{"compound": "CrMn2GeC", "space_group": "I4/mcm", "system": "(101) surface, ending in half a plane of C over Mn", "method": "r2SCAN", "work function [eV]": 4.54}
{"compound": "Ni1 V1(101) surface", "space_group": "P4/nmm", "system": "10.3 Å film", "method": "WC", "work function [eV]": 4.41}
{"compound": "In5 Sr4 Y1(110) surface", "space_group": "P4/mmm", "system": "outermost layer In5 Sr4 Y1, subsurface In5 Sr4 Y1", "method": "r2SCAN", "work function [eV]": 3.24}
{"compound": "Ge2 Mn1 Ni3(11-20) surface", "space_group": "P63/mmc", "method": "r2SCAN", "work function [eV]": 4.76}
{"compound": "Mo1 S6 Sn1 W1", "system": "neutral vacancy on the S sublattice (V_S) (next to 1 Mo and 2 Sn) in a sheet, 27-atom cell", "method": "PBEsol", "remark": "doubtful", "work function [eV]": 5.10}
{"compound": "TiTaMn", "space_group": "I4mm", "system": "(110) surface, 10.7 Å film", "method": "PBEsol", "work function [eV]": 4.53}
{"compound": "tetragonal Heusler Rh2FeSb(001) surface", "system": "outermost layer a half layer of FeSb, subsurface 2 Rh", "method": "r2SCAN", "work function [eV]": 4.30}
{"compound": "Ru1 Zn3(101) surface", "space_group": "I4/mmm", "system": "outermost layer a half layer of Zn, subsurface Zn, Zn and Ru", "method": "r2SCAN", "work function [eV]": 4.03}
{"compound": "Ti3W5Ir2", "space_group": "P4/mmm", "system": "(110) surface", "method": "r2SCAN", "work function [eV]": 4.65}
{"compound": "Co2 Re1(311) surface", "space_group": "Fd-3m", "method": "r2SCAN", "work function [eV]": 4.75}
{"compound": "Ga1 In1 Se3 Te1 Zn1(001) surface", "space_group": "P1", "system": "outermost layer a half layer of Te, subsurface Ga", "method": "r2SCAN+rVV10", "work function [eV]": 5.11}
{"compound": "C1 N1 Nb2 Ta2(11-20) surface", "space_group": "P3m1", "system": "4.7 Å film", "method": "HSE06", "work function [eV]": 3.46}